Calculated properties

Task: estimate the r²SCAN+U result for HgO₈PuV₂ (C2/m).
Answer: spin splitting between the valence band edges 0.63 eV and opposite-spin conduction band edge above the CBM 0.78 eV

Q: What does r²SCAN+U+rVV10 give for C₁₀H₂₂CoN₄O₁₆P₄ (P1̄)?
A: The spin splitting between the valence band edges is 0.42 eV and the opposite-spin conduction band edge above the CBM is 0.24 eV.

Task: estimate the r²SCAN+rVV10 result for C₁₂H₁₂Cl₂CuN₈O₈ (C2/m).
Answer: spin splitting between the valence band edges 0.01 eV and opposite-spin conduction band edge above the CBM 2.02 eV

Task: estimate the r²SCAN+U+rVV10 result for CdCl₆CrK₂ (P2₁/c).
Answer: spin splitting between the valence band edges 2.48 eV and opposite-spin conduction band edge above the CBM 1.10 eV

Q: What does r²SCAN+U give for CsMnF4 (P4/n)?
A: The spin splitting between the valence band edges is 2.30 eV and the opposite-spin conduction band edge above the CBM is 1.77 eV.

Task: estimate the r²SCAN+U+rVV10 result for CaCl₆KMo (P3̄1c).
Answer: spin splitting between the valence band edges 0.99 eV and opposite-spin conduction band edge above the CBM 0.39 eV